Crystal; Space group; Functional; Width of the photon-energy range with hyperbolic dispersion [eV]; Mean interband ε″ (800–2500 nm)
Sc₃TiRh₄; P4/mmm, #123; r2SCAN; 0.00; 38
Sc2GeTe; R3m; r2SCAN; 0.00; 13